Simulation summary

| Crystal | Symmetry | Functional | Lowest optical phonon frequency at Γ (imaginary shown as negative) [1/cm] |
|---|---|---|---|
| LaRhGa3 | I4mm, #107 | r2SCAN meta-GGA | 70.21 |